At the PET-MAD-S 1.6 (machine-learned potential) level, Au2Cu3 (I4/mmm) shows a unit cell volume of 139.2 Å³ and a number of atoms in the cell of 10.
According to vdW-DF2, RbSb (P2_12_12_1) has a unit cell volume of 742.7 Å³ and a number of formula units Z of 8.
According to PET-OMat-S (machine-learned potential), TiPdAl (P6_3/mmc) has a volume of the unit cell (Z = 2) of 92.71 Å³ and a volume per atom of 15.45 Å³.
According to PET-OMat-S (machine-learned potential), nickel monoboride (C2/m) has a unit-cell volume (Z = 4) of 70.94 Å³.
According to r2SCAN+rVV10, Tl2HfI6 (P-3) has a unit-cell volume of 361.5 Å³ and a number of formula units Z of 1.
According to BEEF-vdW, Nb10SnPb (C2/m) has a conventional cell volume of 453.9 Å³ and a number of atoms in the cell of 24.
According to r2SCAN, PrCoSb2 (P4/nmm) has a unit cell volume (Z = 2) of 192.8 Å³.
At the HSE06 level, Ba2CuSi2O7 (P-42_1m) shows a unit cell volume of 367.1 Å³ and a number of atoms in the cell of 24.
At the PET-OMat-S (machine-learned potential) level, MnPtBr6 (R-3) shows a unit cell volume (hexagonal axes, Z = 3) of 658.4 Å³ and a volume per atom of 27.43 Å³.
According to PBEsol, PdZnAl6 (Pmmm) has a cell volume V of 123.3 Å³, a number of formula units Z of 1 and a volume per atom of 15.41 Å³.
At the PBE0 level, calcite calcium carbonate shows a unit-cell volume (hexagonal axes) of 371.4 Å³ and a number of formula units Z of 6.
According to r2SCAN+rVV10, silicon sesquitelluride (P-31m) has a unit-cell volume (10 atoms) of 282.3 Å³.
According to r2SCAN, Ta2BC (Cmcm) has a volume of the unit cell of 181.3 Å³ and a number of atoms in the cell of 16.
At the r2SCAN+rVV10 level, AgInTeSe (Cc) shows a unit cell volume (Z = 4) of 486.2 Å³ and a volume per atom of 30.39 Å³.
At the PBEsol level, In3AlAs3N (R3m) shows a cell volume V (hexagonal axes) of 558.5 Å³ and a number of formula units Z of 3.
At the PET-OMAD-S+D3(BJ) (machine-learned potential) level, GaAl5P6 (P-4m2) shows a conventional cell volume of 238.8 Å³ and a number of formula units Z of 1.
According to optB88-vdW, BeCu4O6 (R-3m) (remark: doubtful) has a unit cell volume (hexagonal axes) of 380.7 Å³ and a number of formula units Z of 3.
According to MACE-MPA-0 (machine-learned potential), Sc4BiTe3 (Pmmm) has a unit cell volume of 208.6 Å³, a number of formula units Z of 1 and a volume per atom of 26.08 Å³.
At the PBEsol level, K2CuAuCl6 (I4/mmm) shows a unit cell volume (20 atoms) of 499.7 Å³ and a volume per atom of 24.98 Å³.
According to PBE, Ba2IrSi5 (Amm2) has a unit cell volume of 346.9 Å³, a number of formula units Z of 2 and a volume per atom of 21.68 Å³.
According to PBEsol, Tl2Hg3Te4 (C2/c) has a unit-cell volume (Z = 4) of 1121 Å³.
At the HISS level, ErCu4Zn (F-43m) shows a unit-cell volume of 355.5 Å³, a number of atoms in the cell of 24 and a volume per atom of 14.81 Å³.
At the r2SCAN+rVV10 level, vanadium(IV) selenide (P-6m2) shows a volume of the unit cell (Z = 4) of 246.4 Å³ and a volume per atom of 20.53 Å³.
According to MS-PBEl, SrReTeO6 (P312) has a unit-cell volume (9 atoms) of 138.0 Å³.
According to MACE-MPA-0 (machine-learned potential), R8 germanium (R-3) has a volume of the conventional unit cell (hexagonal axes) of 518.4 Å³ and a number of atoms in the cell of 24.
At the MACE-MPA-0 (machine-learned potential) level, MgZn4S4Te (R3m) shows a unit-cell volume (hexagonal axes) of 675.9 Å³, a number of atoms in the cell of 30 and a volume per atom of 22.53 Å³.
At the r2SCAN level, Ba3AuH5 (P4/mmm) shows a unit cell volume (9 atoms) of 190.1 Å³.
At the PET-OMAD-S (machine-learned potential) level, Ga5P4As (R3m) shows a unit cell volume (hexagonal axes) of 618.0 Å³ and a number of formula units Z of 3.
According to BEEF-vdW, molybdenum (Pm-3n) has a unit cell volume (8 atoms) of 129.2 Å³.
At the PBEsol level, ZrSiC2 (P6_3mc) shows a conventional cell volume (Z = 2) of 105.6 Å³ and a volume per atom of 13.20 Å³.
At the r2SCAN+rVV10 level, CaFeC (P4/nmm) shows a conventional cell volume of 96.00 Å³ and a number of formula units Z of 2.
At the rev-vdW-DF2 level, In2Ga2Te3S3 (Cm) shows a volume of the unit cell of 545.1 Å³, a number of formula units Z of 2 and a volume per atom of 27.26 Å³.